First-principles data

r²SCAN run on MgCd5Se6 (space group R3) finished: unit cell volume (hexagonal axes, 36 atoms) = 1024 Å³, volume per atom = 28.45 Å³
r²SCAN run on lithium palladium hydride (Li2PdH4) (space group I4/mmm) finished: conventional cell volume (Z = 2) = 132.0 Å³
PET-OMat-S (machine-learned potential) run on Lu3AgGa2 intermetallic (space group P4/mmm) (remark: doubtful: it relaxed to a cell whose proportions differ from the given one's by over 8%) finished: unit cell volume (6 atoms) = 130.4 Å³
HSE06 run on copper indium tungsten oxide (CuInW2O8) (space group C2/c) finished: unit cell volume = 568.2 Å³, number of atoms in the cell = 48
WC run on Se2Si (space group I-42d) finished: volume of the conventional unit cell (12 atoms) = 303.7 Å³
r2SCAN+rVV10 run on Hg8Mo3O13 (space group P2/c) finished: unit cell volume = 808.3 Å³, number of formula units Z = 2
HSE06 run on potassium niobium fluoride (K2NbF4) (space group I4/mmm) (remark: doubtful: it relaxed to a cell whose proportions differ from the given one's by over 8%) finished: cell volume = 257.4 Å³, number of formula units Z = 2, volume per atom = 18.39 Å³
r2SCAN+rVV10 run on HgIF (space group P-6m2) finished: cell volume (Z = 1) = 80.19 Å³, volume per atom = 26.73 Å³